## InGaO3 II(10-10) surface
r2SCAN results
surface energy: 1.2 J/m2

## Y6ZnTe3S2 (C2/m, #12), P-for-S substitution, 1 in 6
r2SCAN+SOC results
density of states within about 0.4 eV of the Fermi level: 0.381 states/eV per atom

## NiPtS2 (Pmmm)
r2SCAN results
net magnetic moment: 0.0 μB/atom

## La2RhPt (P21/m, #11)
r2SCAN results
elastic constant (C44): 22.6 GPa
elastic constant (C55): 20.8 GPa
elastic constant (C66): 33.5 GPa
elastic constant (C15): 0.7 GPa
elastic constant (C25): -0.4 GPa
elastic constant (C35): -8.3 GPa

## CsPuCl4 (P21/c, #14)
r2SCAN+rVV10 results
magnetisation: 0.29 T

## BaV2O6·H2O (P212121, #19)
PBEsol results
formation energy: -2.3 eV/atom

## LiGaS2 (Pna21, #33)
r2SCAN results
electron Frohlich coupling: 0.897
electron polaron binding: 44 meV
electron polaron mass: 0.48 m_e
hole Frohlich coupling: 1.48
hole polaron binding: 74 meV
hole polaron mass: 1.4 m_e

## Mn9(PO4)8 (P-1, #2)
HSE06 results
sizes of the largest moments within atomic spheres (Mn): 4.28 μB